First-principles data

[RPBE] Lu7Nb8VC16 (space group P-1), compare: mixture: volume calculated with the RPBE functional = 12.50 A^3/atom, formation energy computed using the RPBE functional = -0.445 eV per atom